Calculated properties

C13H16AgClN2 (P-1) was studied in HSE06, where its calculated min. direct gap equals 4.67 eV and its calculated Eg^SOC equals 4.62 eV. Ag₂NiMn₂S₆ (No. 12) was studied in HSE06, where its calculated min. direct gap equals 1.16 eV. NH₄BH₄ (No. 28) was studied in HSE06, where its calculated min. direct gap equals 6.96 eV and its calculated Eg^SOC equals 6.96 eV. BaCo₂O₄ (No. 36) was studied in HSE06, where its calculated min. direct gap equals 2.83 eV.